Computed values

With DFT-PBEsol, we obtain for BaPtSnGe2 (I4mm) a bulk modulus of 82 GPa.
With DFT-HSE06, we obtain for CaZn3S2Se2 (R3m, no. 160) a calculated smallest direct gap of 2.243 eV, a hole mass (harmonic mean over directions) of 0.662 m_e, an elastic constant C11 of 84.44 GPa, an elastic constant C12 of 39.98 GPa, an elastic constant C13 of 34.47 GPa and an elastic constant C33 of 117.6 GPa.
With MACE-MPA-0 (machine-learned potential), we obtain for SrZrSb (I4/mmm, no. 139) (+2.4% biaxial strain in the (001) plane) a volume of 30.1 Å³/atom.
Calculations on C4H10O (P1, no. 1) with DFT (LDA) yield a calculated band gap of 6.41 eV.
Calculations on LuSc3S4F4 (I4mm, no. 107) with DFT-HSE06 yield a formation energy of -2.96 eV/atom.
With DFT-r2SCAN, we obtain for Li16Ta2ON8 (R-3, no. 148) (at 600 K) a median free path (heat carriers) of 12 nm, a median speed (heat carriers) of 4.2 km/s and a median lifetime (heat carriers) of 2.5 ps.
With DFT-r2SCAN, we obtain for Sc8Ni2Pt (C2/m) a log moment slope with log volume of 0.70 and a hydrostatic bulk modulus of 83.5 GPa.
Calculations on Zn2MnO3 (Cc, no. 9) with r²SCAN+U yield a calculated band gap of 0.96 eV.